Computed values

Q: What does PBEsol give for Si: the Si(001) surface with 3 Ge added, structure f3ae3c?
A: The energy change from the start is 0.04 eV.